According to r2SCAN meta-GGA, a Cu1 Ir1 Nb1 Ni4 Te2(100) slab (C2/m) (nonmagnetic calculation) has a work function Φ of 4.14 eV. According to r2SCAN shifted to the HSE06 gap, Fr2 O12 Te3 Zr1 (R-3m) has an ordinary refractive index at 589 nm of 1.92 and an index of refraction for c-polarized light (589 nm) of 1.97.